Crystal  Symmetry  Method  Remark  Result
Y6Bi2As3Te  #12  r²SCAN+rVV10  -  elastic constant (C46) -9.3 GPa
VRhB3  #63  DFT (r2SCAN)  -  elastic constant (C11) 472 GPa; elastic constant (C12) 201 GPa; elastic constant (C13) 182 GPa; elastic constant (C22) 566 GPa; elastic constant (C23) 190 GPa; elastic constant (C33) 543 GPa
C28H8F10S4  #2  r²SCAN+rVV10  -  elastic constant (C45) 3.3 GPa; elastic constant (C46) -1.3 GPa; elastic constant (C56) 2.2 GPa
BaLaAgTe3  #11  r²SCAN+rVV10  -  elastic constant (C11) 45.4 GPa; elastic constant (C12) 26.8 GPa; elastic constant (C13) 23.1 GPa; elastic constant (C22) 73.4 GPa; elastic constant (C23) 20.2 GPa; elastic constant (C33) 61.6 GPa
CaPdF6  #166  DFT (r2SCAN)  elastically unstable  elastic constant (C11) 42.3 GPa; elastic constant (C12) 96.2 GPa; elastic constant (C13) 57.2 GPa; elastic constant (C33) 175 GPa; elastic constant (C44) 21.2 GPa; elastic constant (C14) 22.9 GPa
Mg14NiMnO16  #123  r²SCAN+U  -  elastic constant (C11) 307 GPa; elastic constant (C12) 99.0 GPa; elastic constant (C13) 98.6 GPa; elastic constant (C33) 307 GPa; elastic constant (C44) 145 GPa; elastic constant (C66) 145 GPa
KSrAs  #62  r²SCAN+rVV10  -  elastic constant (C44) 15.3 GPa; elastic constant (C55) 16.3 GPa; elastic constant (C66) 15.8 GPa
Sr2Pt2In3Sn  #8  DFT (r2SCAN)  -  elastic constant (C11) 75.3 GPa; elastic constant (C12) 41.4 GPa; elastic constant (C13) 30.7 GPa; elastic constant (C22) 125 GPa; elastic constant (C23) 64.9 GPa; elastic constant (C33) 96.3 GPa
C12H17FN2O3  #2  r²SCAN+rVV10  -  elastic constant (C11) 22.1 GPa; elastic constant (C12) 10.3 GPa; elastic constant (C13) 9.8 GPa; elastic constant (C22) 21.5 GPa; elastic constant (C23) 11.0 GPa; elastic constant (C33) 20.4 GPa
Ta6NbRh  Amm2  DFT (r2SCAN)  -  elastic constant (C11) 313 GPa; elastic constant (C12) 169 GPa; elastic constant (C13) 163 GPa; elastic constant (C22) 321 GPa; elastic constant (C23) 154 GPa; elastic constant (C33) 316 GPa
Li4P2O8·4H2O  #14  DFT (r2SCAN)  -  elastic constant (C44) 20.0 GPa; elastic constant (C55) 23.9 GPa; elastic constant (C66) 22.8 GPa; elastic constant (C15) 2.7 GPa; elastic constant (C25) 1.2 GPa; elastic constant (C35) 8.7 GPa
Tl2SnS3  #12  r²SCAN+rVV10  -  elastic constant (C46) 0.4 GPa
SrTi4O8  #2  r²SCAN+U  -  elastic constant (C45) 0.7 GPa; elastic constant (C46) 1.1 GPa; elastic constant (C56) -6.6 GPa
Au3Sb2Te2  #2  r²SCAN+rVV10  -  elastic constant (C44) 27.0 GPa; elastic constant (C55) 14.9 GPa; elastic constant (C66) 26.4 GPa; elastic constant (C14) -9.9 GPa; elastic constant (C15) -7.2 GPa; elastic constant (C16) 9.7 GPa
beta-BeO  -  DFT (r2SCAN)  -  elastic constant (C11) 351 GPa; elastic constant (C12) 139 GPa; elastic constant (C13) 115 GPa; elastic constant (C33) 488 GPa; elastic constant (C44) 140 GPa; elastic constant (C66) 154 GPa
Sc3Sb2Se  Immm  DFT (r2SCAN)  -  elastic constant (C11) 131 GPa; elastic constant (C12) 26.1 GPa; elastic constant (C13) 64.3 GPa; elastic constant (C22) 172 GPa; elastic constant (C23) 24.8 GPa; elastic constant (C33) 137 GPa
Ca3Cu4Ga2  #12  DFT (r2SCAN)  -  elastic constant (C44) 45.6 GPa; elastic constant (C55) 19.0 GPa; elastic constant (C66) 23.7 GPa; elastic constant (C15) -12.2 GPa; elastic constant (C25) 8.2 GPa; elastic constant (C35) 9.5 GPa
Ba2CaP2  #14  r²SCAN+rVV10  -  elastic constant (C44) 13.6 GPa; elastic constant (C55) 14.7 GPa; elastic constant (C66) 19.5 GPa; elastic constant (C15) -4.7 GPa; elastic constant (C25) 0.5 GPa; elastic constant (C35) 0.6 GPa
Ba2Pd6ZnGe  #12  DFT (r2SCAN)  -  elastic constant (C44) 29.7 GPa; elastic constant (C55) 25.3 GPa; elastic constant (C66) 35.9 GPa; elastic constant (C15) -3.9 GPa; elastic constant (C25) -14.6 GPa; elastic constant (C35) -4.9 GPa
LaCoC2  Cc  DFT (r2SCAN)  -  elastic constant (C44) 58.4 GPa; elastic constant (C55) 57.6 GPa; elastic constant (C66) 82.6 GPa; elastic constant (C15) -2.1 GPa; elastic constant (C25) 3.0 GPa; elastic constant (C35) 1.6 GPa
Cu3(TeO3)2Br2  #12  r²SCAN+rVV10  -  elastic constant (C46) -4.1 GPa
HfSnBi  #129  r²SCAN+rVV10  -  elastic constant (C11) 153 GPa; elastic constant (C12) 76.1 GPa; elastic constant (C13) 48.9 GPa; elastic constant (C33) 177 GPa; elastic constant (C44) 48.2 GPa; elastic constant (C66) 89.8 GPa
C12H6N2O4Pb  #31  r²SCAN+rVV10 and r²SCAN  -  elastic constant (C44) 11.3 GPa; elastic constant (C55) 16.7 GPa; elastic constant (C66) 2.6 GPa
Ni3Pt  Pmmn  DFT (r2SCAN)  -  elastic constant (C11) 365 GPa; elastic constant (C12) 147 GPa; elastic constant (C13) 140 GPa; elastic constant (C22) 333 GPa; elastic constant (C23) 162 GPa; elastic constant (C33) 340 GPa
MoOF  #12  r²SCAN+U+rVV10  -  elastic constant (C44) 50.5 GPa; elastic constant (C55) 50.8 GPa; elastic constant (C66) 64.4 GPa; elastic constant (C15) -35.9 GPa; elastic constant (C25) -20.5 GPa; elastic constant (C35) -68.3 GPa
MgNi2O4  #8  r²SCAN+U  -  elastic constant (C44) 44.9 GPa; elastic constant (C55) 62.6 GPa; elastic constant (C66) 79.2 GPa; elastic constant (C15) -17.5 GPa; elastic constant (C25) 30.3 GPa; elastic constant (C35) 12.0 GPa
Au4Sb  #87  DFT (r2SCAN)  -  elastic constant (C16) 3.8 GPa
CoPtO4  P21/c  r²SCAN+U  -  elastic constant (C46) -47.7 GPa
Ba4Ge2O  #11  DFT (r2SCAN)  elastically unstable  elastic constant (C44) 4.5 GPa; elastic constant (C55) 14.2 GPa; elastic constant (C66) -0.6 GPa; elastic constant (C15) -2.9 GPa; elastic constant (C25) 0.2 GPa; elastic constant (C35) 2.8 GPa
L12 Fe3Al  Pm-3m  DFT (r2SCAN)  -  elastic constant (C11) 172 GPa; elastic constant (C12) 171 GPa; elastic constant (C44) 139 GPa
Zn2SnSiN4  #31  DFT (r2SCAN)  -  elastic constant (C11) 333 GPa; elastic constant (C12) 127 GPa; elastic constant (C13) 94.5 GPa; elastic constant (C22) 305 GPa; elastic constant (C23) 98.9 GPa; elastic constant (C33) 361 GPa
CuGaF6  R-3  DFT (r2SCAN)  -  elastic constant (C11) 101 GPa; elastic constant (C12) -6.9 GPa; elastic constant (C13) 46.3 GPa; elastic constant (C33) 148 GPa; elastic constant (C44) 74.9 GPa; elastic constant (C14) -31.5 GPa